Calculated properties

With r2SCAN, we obtain for Li5Pd3 (space group Cmmm) a total spin moment of 0.00 μB per formula unit.

With r2SCAN, we obtain for LaSnTe (space group P4/nmm) a total spin moment of 0.00 μB per formula unit.

Calculations on NaAlSiSe4 (space group I222) with r2SCAN+rVV10 yield a total spin moment of 0.00 μB per formula unit.

Calculations on H4Pb2CuO4I2 (space group P4mm) with HSE06 (remark: another spin order may be lower) yield a total spin moment of 1.00 μB per formula unit.

With r2SCAN, we obtain for Ni4B3 (space group Pnma) a total spin moment of 0.00 μB per formula unit.

With r2SCAN+rVV10, we obtain for Li5NS (space group P-6m2) a total spin moment of 0.00 μB per formula unit.

Calculations on monoclinic ruthenium tetraphosphide with r2SCAN yield a total spin moment of 0.00 μB per formula unit.

With r2SCAN, we obtain for ScMnBr5 (space group C2/c) (remark: another spin order may be lower) a total spin moment of 5.00 μB per formula unit.